Crystal, Symmetry, Method, Bulk modulus [GPa]
Rb3SeS2, Immm, r2SCAN+rVV10, 16